Calculated properties

Crystal & Space group & Method & Result \\
\hline
Cs2IrF6 & P-3m1 & PBEsol & conventional cell volume 166.5 Å³; number of atoms in the cell 9 \\
ZrS2 & Pca21 & PET-OMat-S (machine-learned potential) & unit-cell volume 243.8 Å³; number of formula units Z 4 \\
AlMoCo6 & P-6m2 & PBE & cell volume V (8 atoms) 91.61 Å³ \\
Cu2TeI6 & R-3 & HSE06+D3 & unit-cell volume (hexagonal axes) 1006 Å³; number of formula units Z 3 \\